Simulation summary

| Formula | Symmetry | Functional | 3d-projected electron count per Ni site in the occupied bands | Occupied Ni 3d band centre relative to E_F [eV] | 3d-projected electron count per Co site in the occupied bands | Occupied Co 3d band centre relative to E_F [eV] | 4d-projected electron count per Pd site in the occupied bands | Occupied Pd 4d band centre relative to E_F [eV] |
|---|---|---|---|---|---|---|---|---|
| NiCo2PdTe6 | R3 | DFT-r2SCAN | 8.8 | -2.39 | 7.9 | -1.81 | 9.2 | -3.75 |